{"formula": "Mn6Cd2CN", "sg": "P4/mmm", "xc": "revPBE", "remark": "another spin order may be lower", "magnetic moment [μB/formula unit]": 18.51}
{"formula": "RhNi3", "sg": "Pm-3m", "xc": "r²SCAN", "magnetic moment [μB/formula unit]": 3.39}
{"formula": "HfTiZn3Ga2Ge", "sg": "Pmmm", "xc": "r²SCAN", "magnetic moment [μB/formula unit]": 0.00}
{"formula": "URu2Rh", "sg": "P4/mmm", "xc": "r²SCAN", "magnetic moment [μB/formula unit]": 0.00}
{"formula": "GdPd6Pt", "sg": "Fm-3m", "xc": "r²SCAN", "remark": "the magnetic order is undecided", "magnetic moment [μB/formula unit]": 6.83}
{"formula": "ZrRe4B4", "sg": "P4_2/n", "xc": "r²SCAN", "magnetic moment [μB/formula unit]": 0.00}
{"formula": "Ta2Rh5Ga", "sg": "Pbam", "xc": "r²SCAN", "magnetic moment [μB/formula unit]": 0.00}
{"formula": "W2Mo2Co", "sg": "P1", "xc": "BEEF-vdW", "remark": "another spin order may be lower", "magnetic moment [μB/formula unit]": 1.81}
{"formula": "KPt3IrO8", "sg": "R-3m", "xc": "r²SCAN", "magnetic moment [μB/formula unit]": 0.00}
{"formula": "TlPb3Cl9", "sg": "Pm-3m", "xc": "r²SCAN+rVV10", "magnetic moment [μB/formula unit]": 0.00}
{"formula": "MgWN2", "sg": "P63/mmc", "xc": "r²SCAN", "magnetic moment [μB/formula unit]": 0.00}
{"formula": "Na4CuO3", "sg": "Cc", "xc": "r²SCAN+U", "remark": "the magnetic order is undecided", "magnetic moment [μB/formula unit]": 1.00}
{"formula": "K2Na2TlHg2VSe6S2", "sg": "P2", "xc": "r²SCAN+rVV10", "magnetic moment [μB/formula unit]": 0.00}
{"formula": "PbMnSe2", "sg": "I4_1/amd", "xc": "PW91", "magnetic moment [μB/formula unit]": 0.00}
{"formula": "ZnAlSbTe", "sg": "Pmn2_1", "xc": "r²SCAN+rVV10", "magnetic moment [μB/formula unit]": 0.00}
{"formula": "HoHfN2", "sg": "P4/mmm", "xc": "r²SCAN", "remark": "4f moments left out", "magnetic moment [μB/formula unit]": 0.00}
{"formula": "In3TaS4", "sg": "I-43m", "xc": "r²SCAN", "magnetic moment [μB/formula unit]": 0.00}
{"formula": "HoNi2Ge2", "sg": "I4/mmm", "xc": "r²SCAN+rVV10", "remark": "4f moments left out", "magnetic moment [μB/formula unit]": 0.00}
{"formula": "K2CaMgP2", "sg": "Ibam", "xc": "r²SCAN+rVV10", "magnetic moment [μB/formula unit]": 0.00}
{"formula": "Co5Pt", "sg": "Cmmm", "xc": "r²SCAN", "magnetic moment [μB/formula unit]": 9.97}
{"formula": "NiRu2Ir9", "sg": "P4/mmm", "xc": "r²SCAN", "magnetic moment [μB/formula unit]": 0.62}
{"formula": "HgMn3S2Te2", "sg": "R3m", "xc": "PBEsol", "remark": "not the ground state", "magnetic moment [μB/formula unit]": 14.45}
{"formula": "Au2InBSe4", "sg": "I222", "xc": "r²SCAN+rVV10", "magnetic moment [μB/formula unit]": 0.00}
{"formula": "NbV2Pb6", "sg": "C222", "xc": "SOGGA", "remark": "another spin order may be lower", "magnetic moment [μB/formula unit]": 3.87}
{"formula": "C16H32N6NiO14", "sg": "P-1", "xc": "r²SCAN+rVV10", "magnetic moment [μB/formula unit]": 2.00}
{"formula": "RhPS", "sg": "P2_13", "xc": "r²SCAN+rVV10", "magnetic moment [μB/formula unit]": 0.00}
{"formula": "Fe3B2", "sg": "P4/mbm", "xc": "revTPSS", "remark": "the magnetic order is undecided", "magnetic moment [μB/formula unit]": 6.04}
{"formula": "tetragonal Mn2Sb", "sg": "P4/nmm", "xc": "PBE", "remark": "not the ground state", "magnetic moment [μB/formula unit]": 5.42}
{"formula": "Mn4Ni4SbAs3", "sg": "P-43m", "xc": "r²SCAN", "magnetic moment [μB/formula unit]": 16.09}
{"formula": "Sr2HfRuO6", "sg": "P4/mmm", "xc": "LDA", "magnetic moment [μB/formula unit]": 0.00}
{"formula": "Ba2BiSbAs", "sg": "Imm2", "xc": "r²SCAN+rVV10", "magnetic moment [μB/formula unit]": 0.00}
{"formula": "ReAl12", "sg": "Im-3", "xc": "r²SCAN", "magnetic moment [μB/formula unit]": 0.00}